When a Fe_Ga-Zr_Ga pair in monoclinic gallia is calculated with HSE06 hybrid DFT, the pairing energy for Fermi level at the host's own trapped hole's level (energy cost of separating the pair) is -0.35 eV, the pairing energy for Fermi energy at mid-gap (energy cost of separating the pair) is 0.05 eV, the pairing energy for Fermi energy at the conduction band edge (energy cost of separating the pair) is 0.64 eV and the pairing energy for neutral defects (energy cost of separating the pair) is 1.03 eV.

When a Sb_Si-N_i pair in diamond cubic elemental silicon is calculated with r2SCAN meta-GGA, the pairing energy for (Sb_Si–N_i)^{2+} formed from Sb_Si^{+} + N_i^{+} (energy cost of separating the pair) is 0.03 eV, the pairing energy for (Sb_Si–N_i)^{+} formed from Sb_Si^{+} + N_i^{0} (energy cost of separating the pair) is 0.34 eV and the pairing energy for (Sb_Si–N_i)^{0} formed from Sb_Si^{+} + N_i^{-} (energy cost of separating the pair) is 0.74 eV.

When a Ga_Si-Zr_Si pair in alpha-quartz silicon dioxide is calculated with r2SCAN meta-GGA, the pairing energy for (Ga_Si–Zr_Si)^{0} formed from Ga_Si^{0} + Zr_Si^{0} (energy cost of separating the pair) is 0.05 eV and the pairing energy for (Ga_Si–Zr_Si)^{-} formed from Ga_Si^{-} + Zr_Si^{0} (energy cost of separating the pair) is -0.11 eV.

We ran HSE06 hybrid DFT on an Al_Si-B_C pair in β-carborundum and found that its pairing energy for (Al_Si–B_C)^{-} formed from Al_Si^{-} + B_C^{0} (energy cost of separating the pair) is 0.33 eV and its pairing energy for (Al_Si–B_C)^{2-} formed from Al_Si^{-} + B_C^{-} (energy cost of separating the pair) is -1.03 eV.

We ran HSE06 hybrid DFT on Ta on Hf's site next to a vacancy of Hf in HfZrO4 (Pc) (an ordered alloy) (remark: the host may rearrange around Ta_Hf–v_Hf(0); the host may rearrange around v_Hf(-1); v_Hf can rearrange into a lower defect) and found that its pairing energy for (Ta_Hf–V_Hf)^{0} formed from Ta_Hf^{+} + V_Hf^{-} (energy cost of separating the pair) is 0.41 eV.

When a F_O-Nb_Zr pair in baddeleyite (zirconium oxide) is calculated with HSE06 hybrid DFT, the pairing energy for (F_O–Nb_Zr)^{2+} formed from F_O^{+} + Nb_Zr^{+} (energy cost of separating the pair) is -0.30 eV, the pairing energy for (F_O–Nb_Zr)^{+} formed from F_O^{+} + Nb_Zr^{0} (energy cost of separating the pair) is 0.01 eV and the pairing energy for (F_O–Nb_Zr)^{0} formed from F_O^{+} + Nb_Zr^{-} (energy cost of separating the pair) is 0.36 eV.

We ran HSE06 hybrid DFT on a C_N-O_N pair in wurtzite gallium(III) nitride and found that its pairing energy for Fermi energy at mid-gap (energy cost of separating the pair) is 0.52 eV, its pairing energy for Fermi energy at the conduction band edge (energy cost of separating the pair) is 0.52 eV and its pairing energy for neutral defects (energy cost of separating the pair) is 2.93 eV.

We ran PBE0 on an Al_Hf-Sr_Hf pair in monoclinic hafnium dioxide and found that its pairing energy for (Al_Hf–Sr_Hf)^{3-} formed from Al_Hf^{-} + Sr_Hf^{2-} (energy cost of separating the pair) is 0.20 eV.